First-principles data

compound & space group & system & method & calculated bandgap energy [eV] \\
\hline
C8H7BF4O2Si & P-1 & - & HSE06 & 4.55 \\
B$_6$PBi$_3$Sb$_2$ & P3m1 & under uniaxial strain of +0.8% in the [1$\bar{1}$00] direction & HSEsol & 0.38 \\
Al$_2$InKTe$_4$ & I422 & - & HSE06 & 2.63 \\
FeBr$_2$ & Ibam & - & HSE06 & 3.53 \\
D022 VPd3 & I4/mmm & - & BEEF-vdW & 0.00 \\
ZrIn$_2$F$_6$ & C2/m & - & HISS & 3.60 \\
Nb$_2$K$_3$AsSe$_{11}$ & Cc & - & PBE & 1.19 \\
TaCuF$_6$ & R$\bar{3}$ & - & HSE06 & 2.79 \\
YRu3AlSn & P63/mmc & +1.2% biaxial strain in the (0001) plane & PBEsol & 0.00 \\
AuPd$_7$ & Fm$\bar{3}$m & - & LDA & 0.00 \\
HgMg$_3$S$_4$ & Pmn2$_1$ & - & HSE06 & 3.22 \\
GaNaRb$_2$Sb$_2$ & Ibam & - & HSE06 & 1.27 \\